First-principles data

[r2SCAN with hybrid band edges] a-NbYO4 gate dielectric on GaN (remark: a learned potential made the glass): valence band offset (VBO, barrier for holes) = 1.34 eV
[r2SCAN with HSE06 band edges] crystalline Y–a-Al2O3 interface, with 2 O/nm² at the interface (remark: a learned potential made the glass; doubtful): hole barrier height = 5.161 eV
[r2SCAN with HSE06 band edges] largely disordered LuMo–a-Al2O3 interface, with 2 O/nm² at the interface (remark: a learned potential made the glass; doubtful): hole barrier height = 5.228 eV
[r2SCAN with HSE06 band edges] crystalline CuRu–a-HfO2 interface, with 4.5 O/nm² at the interface (remark: a learned potential made the glass; doubtful): hole barrier height = 2.639 eV
[r2SCAN with HSE06 band edges] crystalline W3AlN4–a-HfO2 interface, with 2 O/nm² at the interface (remark: a learned potential made the glass; doubtful): hole barrier height = 3.10 eV
[r2SCAN with hybrid band edges] a-Al0.8Si0.2O1.6 gate dielectric on 4H-SiC (remark: a learned potential made the glass): valence band offset (VBO, barrier for holes) = 3.10 eV